DFT results

Crystal	Space group	Theory	Electric field gradient V$_{zz}$ at Cu [×10²¹ V/m²]	EFG asymmetry (Cu)	Magnitude of C$_{Q}$(Cu) [MHz]	Highest nuclear quadrupole resonance frequency of copper [MHz]
Zr$_{3}$Cu	Imm2	r2SCAN meta-GGA	1.78	0.62	9.45	5.02